Calculations on rhombohedral BaCo12B6 [R-3m, rhombohedral] with r²SCAN yield a distance to the convex hull of 53 meV per atom, an E_coh per atom of 5.18 eV/atom, a D(E_F) of 0.45 per eV per atom, an unenhanced Sommerfeld coefficient γ of 20.1 mJ/(mol K²) and a mass density of 7.76 g/cm³.
Calculations on AlB2-type scandium diboride (ScB2) [P6/mmm, hexagonal] with r²SCAN yield a distance to the convex hull of 0.0 meV per atom, an E_coh per atom of 6.37 eV/atom, a D(E_F) of 0.28 per eV per atom, an unenhanced Sommerfeld coefficient γ of 2.01 mJ/(mol K²) and a mass density of 3.67 g/cm³. When it is measured, the Sommerfeld coefficient is 2.199 mJ/(mol K²) and the density is 3.642 g/cm³ (AlB2 type).
Calculations on trigonal ZrPd3Zn2 [P-3m1, trigonal] with r²SCAN yield a distance to the convex hull of 43 meV per atom, an E_coh per atom of 4.11 eV/atom, a D(E_F) of 0.50 per eV per atom, an unenhanced Sommerfeld coefficient γ of 7.02 mJ/(mol K²) and a mass density of 9.64 g/cm³.
Calculations on orthorhombic Ru5RhGa6 [Immm, orthorhombic] with r²SCAN yield a distance to the convex hull of 3 meV per atom, an E_coh per atom of 4.91 eV/atom, a D(E_F) of 0.76 per eV per atom, an unenhanced Sommerfeld coefficient γ of 21.4 mJ/(mol K²) and a mass density of 10.54 g/cm³.
With r²SCAN, we obtain for cubic NiMn2Te4 [Fd-3m, cubic] a distance to the convex hull of 68 meV per atom, an E_coh per atom of 3.26 eV/atom, a D(E_F) of 0.59 per eV per atom, an unenhanced Sommerfeld coefficient γ of 9.73 mJ/(mol K²), a mass density of 6.43 g/cm³ and a formation energy per atom including spin-orbit coupling of -0.371 eV/atom.
Calculations on tetragonal La3Ni2O6 (La-326) [I4/mmm, tetragonal] (under biaxial strain of -2.4% in the (001) plane) with PBEsol+DMFT yield an electronic specific-heat coefficient γ of 9.92 mJ/(mol K²).
With r²SCAN, we obtain for trigonal CaHfWO6 [P-31c, trigonal] a C_V,m at 50 K of 30.6 J/(mol K), a C_V,m at 100 K of 72.0 J/(mol K), a C_V,m at 200 K of 133.2 J/(mol K), a C_V,m at 298 K of 169.2 J/(mol K), a C_V,m at 600 K of 207.0 J/(mol K) and a C_V,m at 1000 K of 217.8 J/(mol K).
With r²SCAN+rVV10, we obtain for Sr3P2 [I-42d] a C_V,m at 50 K of 45.0 J/(mol K), a C_V,m at 100 K of 86.5 J/(mol K), a C_V,m at 200 K of 112.5 J/(mol K), a C_V,m at 298 K of 119.0 J/(mol K), a C_V,m at 600 K of 123.0 J/(mol K) and a C_V,m at 1000 K of 124.0 J/(mol K).
Calculations on monoclinic Ag5Si2Te7 [Cc, monoclinic] with r²SCAN+rVV10 yield a distance to the convex hull of 23 meV per atom, an E_coh per atom of 3.13 eV/atom, a D(E_F) of 0.46 per eV per atom, an unenhanced Sommerfeld coefficient γ of 15.0 mJ/(mol K²), a mass density of 5.93 g/cm³ and a formation energy per atom including spin-orbit coupling of -0.056 eV/atom.
With PBEsol+DMFT, we obtain for hexagonal HfFeSb [P63mc, hexagonal] an electronic specific-heat coefficient γ of 13.812 mJ/(mol K²).
With r²SCAN, we obtain for hexagonal Ti3Rh2IrGa3 [P-62m, hexagonal] a distance to the convex hull of 109 meV per atom, an E_coh per atom of 5.24 eV/atom, a D(E_F) of 0.39 per eV per atom, an unenhanced Sommerfeld coefficient γ of 8.19 mJ/(mol K²), a mass density of 9.28 g/cm³ and a formation energy per atom including spin-orbit coupling of -0.730 eV/atom.
With PBEsol+DMFT, we obtain for trigonal WMo2O8 [P-3m1, trigonal] (under biaxial strain of +2% in the (001) plane) an electronic specific-heat coefficient γ of 11.02 mJ/(mol K²).